{"formula": "PbFCl-type calcium hydride chloride", "xc": "GW (G0W0@r2SCAN)", "computed least direct gap [eV]": 6.45, "quasiparticle weight at valence top": 0.80, "quasiparticle weight at conduction bottom": 0.83}